Formula & Symmetry & Method & Cell volume (10 atoms) [Å³] & Volume per atom [Å³] \\
\hline
tetragonal AgAl2LaZn & No. 119 & r²SCAN & 208.4 & 20.84 \\